Simulation summary

Task: estimate the r2SCAN+rVV10 result for the Co2FeAl(100) (Fm-3m)/BaHfN2(001) (P4/nmm) interface.
Answer: shortest distance across the interface 1.99 Å and interfacial dipole 3.48 eV

Task: estimate the r2SCAN+rVV10 result for the Sn(100) (I4_1/amd)/Bi2GeTe4(0001) (R-3m) interface (remark: this method failed a lab check: work of separation).
Answer: W_sep 0.40 J/m²

Q: What does HSE06+SOC give for HfAuIn (F-43m)?
A: The undoped Seebeck coefficient at 300 K in the density-of-states scattering model is -738 uV/K, the undoped Seebeck coefficient at 600 K in the density-of-states scattering model is -389 uV/K and the undoped Seebeck coefficient at 900 K in the density-of-states scattering model is -276 uV/K.

Q: What does DFT (r2SCAN) give for rhombohedral molybdenum diboride (at 600 kelvin)?
A: The median phonon MFP for thermal transport is 100 nm, the median velocity of the phonons responsible for heat conduction is 5.0 km/s and the median lifetime of the phonons responsible for heat conduction is 19 ps.